According to r2SCAN meta-GGA, Al₂ClGaNa₄O₁₂Si₃ (No. 9) has a Λ50 at 300 K (phonon BTE, r2SCAN) of 82.8 nm and a four-phonon contribution to the total scattering rate of heat-carrying phonons at 300 K (BTE, r2SCAN) of 15.7 %.
According to r2SCAN+rVV10, Cs₂NpO₄ (No. 139) has a Λ50 at 300 K (phonon BTE, r2SCAN) of 13.2 nm and a four-phonon contribution to the total scattering rate of heat-carrying phonons at 300 K (BTE, r2SCAN) of 8.8 %.
According to r2SCAN meta-GGA, As₇BiIn₈ (No. 216) has a Λ50 at 300 K (phonon BTE, r2SCAN) of 144.3 nm and a four-phonon contribution to the total scattering rate of heat-carrying phonons at 300 K (BTE, r2SCAN) of 14.5 %.
At the r2SCAN+rVV10 level, AsHgInSe (No. 160) shows a Λ50 at 300 K (phonon BTE, r2SCAN) of 10.6 nm and a four-phonon contribution to the total scattering rate of heat-carrying phonons at 300 K (BTE, r2SCAN) of 39.3 %.